First-principles data

- Ti2Nb2CN (P3m1): RPA@r²SCAN formation energy from the elements -0.9 eV/atom
- Fm-3m SrSe(100)/Ibam Ba2ZnBi2(010): r²SCAN+rVV10 W_sep 0.442 J m⁻², minimum distance across the interface d_min 3.43 angstrom, interfacial dipole shift -0.122 eV
- MnK2GeF6 (R-3, no. 148), ε_biax = +2% in the (0001) plane: DD-RSH-CAM theoretical energy band gap 6.7 eV
- orthorhombic MnLuO3: LDA+U, by the generalised Bloch theorem E(lowest collinear) − E(spin spiral) via the generalized Bloch theorem 0.0 meV per magnetic atom
- Hg2Mg3STe4 (R3m, no. 160): HISS theoretical energy band gap 1.5 eV
- Ca3GeN3 (R-3, no. 148): r²SCAN me* (DOS) 0.92 mₑ, NC (300 K) 2.2e+19 per cm³, energy separation between the two lowest conduction bands 2.11 eV, effective mass (holes) 1.5 mₑ, valence-band density-of-states effective mass 3.1 mₑ, hole effective density of states (Nv) at 300 K 1.4e+20 per cm³
- InSrBaSbO6 (F-43m, no. 216): r²SCAN D_calc 6.67 g cm⁻³, energy above the convex hull of competing phases 24 meV per atom, cohesive energy 4.97 eV/atom
- Li2CN2 (I4/mmm, no. 139), Cu dopant on a Li site: r²SCAN with HSE06 band edges zero-phonon line energy E_ZPL for capture of an electron by the defect with charge +1 3.03 eV, Franck–Condon shift for electron capture at charge +1 0.67 eV, mean phonon energy Eph for capture of an electron by the +1 charge state 118 meV, S (Huang–Rhys, lower bound) for e⁻ capture at q = +1 5.7, classical ΔEb for nonradiative electron capture at charge +1 2.07 eV, photoluminescence peak energy for radiative recombination of a conduction-band electron with the defect in charge state +1 2.35 eV
- CrCsI3 (Pbcn, no. 60): r²SCAN+U+rVV10 volume 39 Å³ per atom
- ZnO(21-30) surface (P63mc, no. 186), ZnO (out of Zn3O3) termination above Zn2O2 (out of Zn3O3) and Zn2O2, from the bulk band edges: HSE VBM depth below vacuum 6.9 eV [expt.: ZnO (zincite, P63mc): surface ionisation energy = 7.8 eV (film, nanostructure, nanocrystalline coating, surface not cleaned in vacuum, XPS valence band edge)]
- PbAgICl2 (P21/m, no. 11): r²SCAN+rVV10 volume 29 Å³ per atom
- C6H18Cl4P2Re (P21/c, no. 14): r²SCAN+rVV10 magnetic moment at the Re site 1.70 μ_B
- CrCa3N4 (Pnma, no. 62), n-type conduction: r²SCAN + spin-orbit coupling maximum power factor divided by relaxation time at 300 K 5.8 ×10¹⁰ W/(m K² s), maximum power factor divided by relaxation time at 600 K 15 ×10¹⁰ W/(m K² s), maximum power factor divided by relaxation time at 900 K 21 ×10¹⁰ W/(m K² s)
- Mo6WNb5 (Immm, no. 71): r²SCAN lightness (L*) 79, a* (CIELAB colour) 3, CIE b* -3, CIELAB chroma 4
- Zn2MgP2 (P-3m1, no. 164), hole-type charge carriers: HSE06 + spin-orbit coupling 900 K Seebeck coefficient when doped to 1e+18 carriers per cubic centimeter 672 uV/K, 900 K Seebeck coefficient when doped to 1e+19 carriers per cubic centimeter 489 uV/K, 900 K Seebeck coefficient when doped to 1e+20 carriers per cubic centimeter 293 uV/K, 900 K Seebeck coefficient when doped to 1e+21 carriers per cubic centimeter 116 uV/K
- SrRuO3 (P21/m): r²SCAN me* (DOS) 14 mₑ, NC (300 K) 1.3e+21 per cm³, energy of the next same-spin conduction band above the lowest conduction band 0.00 eV, effective mass (holes) 2.3 mₑ, valence-band density-of-states effective mass 5.3 mₑ, hole effective density of states (Nv) at 300 K 3e+20 per cm³